## triclinic MgCr<sub>2</sub>F<sub>12</sub> in P-1
HSE06 results
max abs(m) in Cr atomic spheres: 0.83 μB